{"compound": "B19 VPt", "method": "PBEsol+DMFT", "largest long-lived d-shell local moment in the paramagnetic state [Bohr magnetons]": 0.485, "highest instantaneous on-site magnetic moment of the d electrons [Bohr magnetons]": 1.971, "ratio of the quasiparticle effective mass to the band mass": 1.487}